DFT results

| crystal | symmetry | system | functional | result |
|---|---|---|---|---|
| calcium bismuthide | P-3m1, no. 164 | at 300 K | r2SCAN+rVV10 | phononic part of the thermal conductivity 2.0 W/mK; κL (isotopically pure) 2.0 W/mK; lattice contribution to the thermal conductivity with 100 nm grains 1.3 W/mK; thermal diffusivity due to phonons 1.7 mm²/s; volumetric heat capacity at constant volume 1.15 MJ/(m³ K); heat-capacity-weighted relative anharmonic linewidth (% of phonon frequency) 3.7 |
| Ta3ZrVN5 | P3m1 | on the lattice of Ta3NbVN5 | HISS | density of electronic states g(E) within roughly 0.2 eV on either side of the Fermi level 0.146 states/eV per atom |
| Rb2AgCuBr4Cl2 | I4/mmm | Te substituting for Cl, 1 in 8 | r2SCANh | largest local magnetic moment (spin contribution) 0.330 μ_B |
| Sc2GeO5 | C2/c, no. 15 | - | r2SCAN shifted to the HSE06 gap | photon energy at which the direct absorption coefficient reaches 1 μm⁻¹ 6.26 eV; calculated excess of the optical onset over the energy gap 0.07 eV; photon energy at which the direct absorption coefficient reaches 10 μm⁻¹ 6.77 eV; optical absorption coefficient for vertical transitions at a wavelength of 589 nm 0.00 per μm; maximum theoretical PV efficiency for a 0.5-micrometer-thick absorber (direct absorption only) 0.0 % |